Simulation summary

příbramite (CuSbSe2) (space group Pnma), (001) surface, ending in CuSe over Se / r2SCAN+rVV10 / γ_surf: 0.31 J/m²
Ba3Ta2VO9 (space group P-3m1), (0001) surface, top layer a half layer of V, then Ba / r2SCAN+U / γ_surf: 1.32 J/m²
NdYB2N4 (space group P1), (111) surface / DFT-r2SCAN / γ_surf: 1.51 J/m²
AgHg2AlSe4 (space group I-4), (105) surface / DFT-r2SCAN / γ_surf: 0.31 J/m²
Li4Sc3Zr7Ir8Cu3Sn6Sb4 (space group Pm), (001) surface / DFT-r2SCAN / γ_surf: 1.39 J/m²
CaBi4S7 (space group C2/m), (10-2) surface / r2SCAN+rVV10 (remark: perhaps lowered by a distortion) / γ_surf: 0.46 J/m²
Hf2ZrN (space group Cmmm), (110) surface / DFT-r2SCAN / γ_surf: 2.18 J/m²
C15b YMgNi4, (100) surface, top layer a half layer of Mg, then 2 Ni / DFT-r2SCAN / γ_surf: 1.82 J/m²
TiCoAl (space group I4mm), (100) surface, 8.5 Å film / EAM (force field) / γ_surf: 1.48 J/m²
Cs2Zn3S4 (space group Ibam), (112) surface / DFT-r2SCAN / γ_surf: 0.36 J/m²
TiVGe (space group P4/nmm), (001) surface, 21.0 Å film / BLYP (remark: doubtful: it includes the strain energy of another functional's geometry) / γ_surf: 1.54 J/m²
AlB2-type BaGa2 (space group P6/mmm), (10-11) surface / r2SCAN+rVV10 / γ_surf: 0.79 J/m²